Q: What does r2SCAN+U shifted to the HSE06 gap give for Ba₂FeV₂O₉ (space group P2₁/m)?
A: The long-wavelength refractive index is 2.11, the electronic dielectric constant is 4.47, the refractive index at 589 nm is 2.32, the birefringence in the long-wavelength limit is 0.127, the birefringence Δn at 589 nm is 0.314 and the direct optical absorption onset E_onset at 1 μm⁻¹ is 2.19 eV.

Q: What does r2SCAN+rVV10 shifted to the HSE06 gap give for ZrBrCl₂ (space group Amm2)?
A: The long-wavelength refractive index is 2.96, the electronic dielectric constant is 8.76, the birefringence in the long-wavelength limit is 2.395, the birefringence Δn at 589 nm is 1.357, the direct optical absorption onset E_onset at 1 μm⁻¹ is 1.15 eV and the calculated excess of the optical onset over the energy gap is 0.18 eV.

Task: estimate the r2SCAN shifted to the HSE06 gap+SOC result for Cs₂NaTlI₄ (space group P2/m).
Answer: long-wavelength refractive index 1.90, electronic dielectric constant 3.62, refractive index at 589 nm 1.98, birefringence in the long-wavelength limit 0.028, birefringence Δn at 589 nm 0.036 and Abbe's number 16

Q: What does r2SCAN shifted to the HSE06 gap+SOC give for Tl₂Sr₃Br₈ (space group C2/m)?
A: The long-wavelength refractive index is 1.79, the electronic dielectric constant is 3.21, the refractive index at 589 nm is 1.84, the birefringence in the long-wavelength limit is 0.018, the birefringence Δn at 589 nm is 0.022 and the Abbe's number is 23.

Q: What does r2SCAN+U shifted to the HSE06 gap give for FeOF (space group P41212)?
A: The long-wavelength refractive index is 2.00, the electronic dielectric constant is 3.99, the refractive index at 589 nm is 2.09, the birefringence in the long-wavelength limit is 0.024, the birefringence Δn at 589 nm is 0.015 and the Abbe's number is 13.

Task: estimate the r2SCAN+U shifted to the HSE06 gap result for V₂MoSiO₆ (space group P1).
Answer: long-wavelength refractive index 2.29, electronic dielectric constant 5.24, refractive index at 589 nm 2.68, birefringence in the long-wavelength limit 0.161, birefringence Δn at 589 nm 0.600 and direct optical absorption onset E_onset at 1 μm⁻¹ 1.93 eV

Q: What does r2SCAN shifted to the HSE06 gap give for double perovskite La₂ZnIrO₆?
A: The long-wavelength refractive index is 2.50, the electronic dielectric constant is 6.24, the refractive index at 589 nm is 1.67, the birefringence in the long-wavelength limit is 0.144, the birefringence Δn at 589 nm is 0.268 and the direct optical absorption onset E_onset at 1 μm⁻¹ is 1.47 eV.

Task: estimate the r2SCAN shifted to the HSE06 gap result for Rb₂BiF₆ (space group P2₁/c).
Answer: long-wavelength refractive index 1.52, electronic dielectric constant 2.30, refractive index at 589 nm 1.54 and birefringence in the long-wavelength limit 0.014

Q: What does r2SCAN+rVV10 shifted to the HSE06 gap give for ordered Rb₀.₅K₀.₅Cl₃ (space group P2/m)?
A: The long-wavelength refractive index is 1.96, the electronic dielectric constant is 3.86, the refractive index at 589 nm is 2.06, the birefringence in the long-wavelength limit is 0.955, the birefringence Δn at 589 nm is 1.138 and the direct optical absorption onset E_onset at 1 μm⁻¹ is 3.82 eV.

Q: What does r2SCAN shifted to the HSE06 gap give for TlAg(SO₄)₂ (space group C2/m)?
A: The long-wavelength refractive index is 1.82, the electronic dielectric constant is 3.30, the refractive index at 589 nm is 1.90, the birefringence in the long-wavelength limit is 0.093, the birefringence Δn at 589 nm is 0.160 and the direct optical absorption onset E_onset at 1 μm⁻¹ is 2.80 eV.

Q: What does r2SCAN shifted to the HSE06 gap give for Na6HfO5 (space group I4mm)?
A: The long-wavelength refractive index is 1.69, the electronic dielectric constant is 2.86, the refractive index at 589 nm is 1.72, the birefringence in the long-wavelength limit is 0.006, the birefringence Δn at 589 nm is 0.009 and the Abbe's number is 33.

Q: What does r2SCAN shifted to the HSE06 gap give for Sr₂YCu₃O₆ (space group P4/mmm)?
A: The long-wavelength refractive index is 2.16, the electronic dielectric constant is 4.69, the refractive index at 589 nm is 2.28, the birefringence in the long-wavelength limit is 0.305, the birefringence Δn at 589 nm is 0.405 and the Abbe's number is 12.

Q: What does r2SCAN+U shifted to the HSE06 gap give for BaNiRu₂O₈ (space group C2/m)?
A: The long-wavelength refractive index is 2.19, the electronic dielectric constant is 4.81, the refractive index at 589 nm is 2.36, the birefringence in the long-wavelength limit is 0.120, the birefringence Δn at 589 nm is 0.167 and the direct optical absorption onset E_onset at 1 μm⁻¹ is 2.48 eV.

Task: estimate the r2SCAN+U shifted to the HSE06 gap result for Li8CoO5F (space group P1).
Answer: long-wavelength refractive index 1.68, electronic dielectric constant 2.82, refractive index at 589 nm 1.72, birefringence in the long-wavelength limit 0.041, birefringence Δn at 589 nm 0.049 and Abbe's number 24

Q: What does r2SCAN+U shifted to the HSE06 gap give for CsUBr₆ (space group R-3m)?
A: The long-wavelength refractive index is 1.89, the electronic dielectric constant is 3.57, the refractive index at 589 nm is 1.99, the birefringence in the long-wavelength limit is 0.022, the birefringence Δn at 589 nm is 0.023 and the direct optical absorption onset E_onset at 1 μm⁻¹ is 2.80 eV.

Q: What does r2SCAN+U+rVV10 shifted to the HSE06 gap give for Rb₃Mn₂Br₇ (space group I4/mmm)?
A: The long-wavelength refractive index is 1.80, the electronic dielectric constant is 3.23, the refractive index at 589 nm is 1.84, the birefringence in the long-wavelength limit is 0.004, the birefringence Δn at 589 nm is 0.005 and the Abbe's number is 28.